Computed values

crystal; space group; functional; result
Pd4NiLa2Sb3; P-4m2; DFT (r2SCAN); "Drude plasma energy ħΩ_p 2.69 eV; root mean square (RMS) electron velocity on the Fermi surface 3.30 ×10⁵ m/s; figure of merit ρ_0λ 26.0 ×10⁻¹⁶ Ω m²; ħω_p,min 1.61 eV; largest intraband plasma frequency 3.09 eV; ρλ along the most favorable axis 20.3 ×10⁻¹⁶ Ω m²"
AlCaSr2; P4mm; DFT (r2SCAN); "Drude plasma energy ħΩ_p 2.68 eV; root mean square (RMS) electron velocity on the Fermi surface 5.92 ×10⁵ m/s; figure of merit ρ_0λ 43.7 ×10⁻¹⁶ Ω m²; ħω_p,min 0.35 eV; largest intraband plasma frequency 3.27 eV; ρλ along the most favorable axis 29.5 ×10⁻¹⁶ Ω m²"
In3AgSr3; C2/m; DFT (r2SCAN); "Drude plasma energy ħΩ_p 2.84 eV; root mean square (RMS) electron velocity on the Fermi surface 3.77 ×10⁵ m/s; figure of merit ρ_0λ 28.4 ×10⁻¹⁶ Ω m²; ħω_p,min 1.55 eV; largest intraband plasma frequency 4.29 eV; ρλ along the most favorable axis 13.8 ×10⁻¹⁶ Ω m²"
GaRu3La3; Cmcm; DFT (r2SCAN); "Drude plasma energy ħΩ_p 2.88 eV; root mean square (RMS) electron velocity on the Fermi surface 3.40 ×10⁵ m/s; figure of merit ρ_0λ 21.8 ×10⁻¹⁶ Ω m²; ħω_p,min 2.26 eV; largest intraband plasma frequency 3.72 eV; ρλ along the most favorable axis 13.2 ×10⁻¹⁶ Ω m²"
RhCoS4; P2_1/c; DFT (r2SCAN); "Drude plasma energy ħΩ_p 1.92 eV; root mean square (RMS) electron velocity on the Fermi surface 3.04 ×10⁵ m/s; figure of merit ρ_0λ 49.5 ×10⁻¹⁶ Ω m²; ħω_p,min 1.88 eV; largest intraband plasma frequency 1.99 eV; ρλ along the most favorable axis 42.2 ×10⁻¹⁶ Ω m²"
Pd7Ga; Fm-3m; DFT (r2SCAN); "Drude plasma energy ħΩ_p 4.33 eV; root mean square (RMS) electron velocity on the Fermi surface 2.73 ×10⁵ m/s; figure of merit ρ_0λ 8.49 ×10⁻¹⁶ Ω m²"
Ag6YO8Cl; Fm-3m; DFT (r2SCAN); "Drude plasma energy ħΩ_p 2.22 eV; root mean square (RMS) electron velocity on the Fermi surface 2.18 ×10⁵ m/s; figure of merit ρ_0λ 22.9 ×10⁻¹⁶ Ω m²"
LaNiPtZn; R3m; DFT (r2SCAN); "Drude plasma energy ħΩ_p 4.06 eV; root mean square (RMS) electron velocity on the Fermi surface 5.25 ×10⁵ m/s; figure of merit ρ_0λ 16.6 ×10⁻¹⁶ Ω m²; ħω_p,min 2.98 eV; largest intraband plasma frequency 4.50 eV; ρλ along the most favorable axis 14.1 ×10⁻¹⁶ Ω m²"
Ga2PtMg8; C2/m; DFT (r2SCAN); "Drude plasma energy ħΩ_p 4.90 eV; root mean square (RMS) electron velocity on the Fermi surface 8.01 ×10⁵ m/s; figure of merit ρ_0λ 17.4 ×10⁻¹⁶ Ω m²; ħω_p,min 4.39 eV; largest intraband plasma frequency 5.33 eV; ρλ along the most favorable axis 15.1 ×10⁻¹⁶ Ω m²"
Ga4Ti2Lu; I4/mmm; DFT (r2SCAN); "Drude plasma energy ħΩ_p 2.82 eV; root mean square (RMS) electron velocity on the Fermi surface 3.26 ×10⁵ m/s; figure of merit ρ_0λ 21.3 ×10⁻¹⁶ Ω m²; ħω_p,min 2.73 eV; largest intraband plasma frequency 2.98 eV; ρλ along the most favorable axis 20.2 ×10⁻¹⁶ Ω m²"
Co2LaSi4; Pnma; DFT (r2SCAN); "Drude plasma energy ħΩ_p 2.47 eV; root mean square (RMS) electron velocity on the Fermi surface 3.40 ×10⁵ m/s; figure of merit ρ_0λ 29.7 ×10⁻¹⁶ Ω m²; ħω_p,min 1.32 eV; largest intraband plasma frequency 3.35 eV; ρλ along the most favorable axis 16.8 ×10⁻¹⁶ Ω m²"
MgY2N; P6_3/mmc; DFT (r2SCAN); "Drude plasma energy ħΩ_p 2.65 eV; root mean square (RMS) electron velocity on the Fermi surface 3.95 ×10⁵ m/s; figure of merit ρ_0λ 28.5 ×10⁻¹⁶ Ω m²; ħω_p,min 0.62 eV; largest intraband plasma frequency 3.21 eV; ρλ along the most favorable axis 19.4 ×10⁻¹⁶ Ω m²"
MnFe2Ge2; Pmma; DFT (r2SCAN); "Drude plasma energy ħΩ_p 1.83 eV; root mean square (RMS) electron velocity on the Fermi surface 1.94 ×10⁵ m/s; figure of merit ρ_0λ 30.8 ×10⁻¹⁶ Ω m²; ħω_p,min 1.65 eV; largest intraband plasma frequency 2.13 eV; ρλ along the most favorable axis 24.1 ×10⁻¹⁶ Ω m²"
Zr2NiC; Cmcm; DFT (r2SCAN); "Drude plasma energy ħΩ_p 3.99 eV; root mean square (RMS) electron velocity on the Fermi surface 4.53 ×10⁵ m/s; figure of merit ρ_0λ 15.0 ×10⁻¹⁶ Ω m²; ħω_p,min 2.33 eV; largest intraband plasma frequency 4.76 eV; ρλ along the most favorable axis 10.9 ×10⁻¹⁶ Ω m²"
ScTaPt2; Amm2; DFT (r2SCAN); "Drude plasma energy ħΩ_p 3.57 eV; root mean square (RMS) electron velocity on the Fermi surface 3.61 ×10⁵ m/s; figure of merit ρ_0λ 15.1 ×10⁻¹⁶ Ω m²; ħω_p,min 2.58 eV; largest intraband plasma frequency 4.85 eV; ρλ along the most favorable axis 9.05 ×10⁻¹⁶ Ω m²"
Ni4CrZr; F-43m; DFT (r2SCAN); "Drude plasma energy ħΩ_p 2.12 eV; root mean square (RMS) electron velocity on the Fermi surface 1.77 ×10⁵ m/s; figure of merit ρ_0λ 21.5 ×10⁻¹⁶ Ω m²"
Ir5NiHf6; Immm; DFT (r2SCAN); "Drude plasma energy ħΩ_p 4.37 eV; root mean square (RMS) electron velocity on the Fermi surface 4.66 ×10⁵ m/s; figure of merit ρ_0λ 12.8 ×10⁻¹⁶ Ω m²; ħω_p,min 3.26 eV; largest intraband plasma frequency 5.91 eV; ρλ along the most favorable axis 7.12 ×10⁻¹⁶ Ω m²"
Pt2Fe; Cmcm; DFT (r2SCAN); "Drude plasma energy ħΩ_p 4.80 eV; root mean square (RMS) electron velocity on the Fermi surface 4.47 ×10⁵ m/s; figure of merit ρ_0λ 11.7 ×10⁻¹⁶ Ω m²; ħω_p,min 4.53 eV; largest intraband plasma frequency 4.94 eV; ρλ along the most favorable axis 10.3 ×10⁻¹⁶ Ω m²"
Ce2Ni5B4; C2/m; DFT (r2SCAN); "Drude plasma energy ħΩ_p 1.52 eV; root mean square (RMS) electron velocity on the Fermi surface 1.22 ×10⁵ m/s; figure of merit ρ_0λ 28.7 ×10⁻¹⁶ Ω m²; ħω_p,min 1.40 eV; largest intraband plasma frequency 1.60 eV; ρλ along the most favorable axis 25.3 ×10⁻¹⁶ Ω m²"
Ga4Au3IrLa2; P-4m2; DFT (r2SCAN); "Drude plasma energy ħΩ_p 4.03 eV; root mean square (RMS) electron velocity on the Fermi surface 5.19 ×10⁵ m/s; figure of merit ρ_0λ 16.2 ×10⁻¹⁶ Ω m²; ħω_p,min 1.73 eV; largest intraband plasma frequency 4.78 eV; ρλ along the most favorable axis 11.5 ×10⁻¹⁶ Ω m²"
Ca2PdPt3Sn4; P-4m2; DFT (r2SCAN); "Drude plasma energy ħΩ_p 4.78 eV; root mean square (RMS) electron velocity on the Fermi surface 6.87 ×10⁵ m/s; figure of merit ρ_0λ 15.2 ×10⁻¹⁶ Ω m²; ħω_p,min 3.21 eV; largest intraband plasma frequency 5.39 eV; ρλ along the most favorable axis 11.5 ×10⁻¹⁶ Ω m²"
NiMnTa; Imma; DFT (r2SCAN); "Drude plasma energy ħΩ_p 2.60 eV; root mean square (RMS) electron velocity on the Fermi surface 1.86 ×10⁵ m/s; figure of merit ρ_0λ 14.8 ×10⁻¹⁶ Ω m²; ħω_p,min 2.18 eV; largest intraband plasma frequency 2.83 eV; ρλ along the most favorable axis 12.5 ×10⁻¹⁶ Ω m²"
PdEuGe3; I4mm; DFT (r2SCAN); "Drude plasma energy ħΩ_p 4.06 eV; root mean square (RMS) electron velocity on the Fermi surface 5.81 ×10⁵ m/s; figure of merit ρ_0λ 18.7 ×10⁻¹⁶ Ω m²; ħω_p,min 2.82 eV; largest intraband plasma frequency 4.55 eV; ρλ along the most favorable axis 15.5 ×10⁻¹⁶ Ω m²"
AgGd2Si3; Imm2; DFT (r2SCAN); "Drude plasma energy ħΩ_p 3.30 eV; root mean square (RMS) electron velocity on the Fermi surface 4.69 ×10⁵ m/s; figure of merit ρ_0λ 22.8 ×10⁻¹⁶ Ω m²; ħω_p,min 2.37 eV; largest intraband plasma frequency 4.10 eV; ρλ along the most favorable axis 14.2 ×10⁻¹⁶ Ω m²"